## AgZn<sub>2</sub>MnSe<sub>4</sub> (space group I-42m)
DFT (r2SCAN) results
elastic constant (C11): 66.9 GPa
elastic constant (C12): 52.9 GPa
elastic constant (C13): 52.2 GPa
elastic constant (C33): 80.5 GPa
elastic constant (C44): 21.9 GPa
elastic constant (C66): 22.1 GPa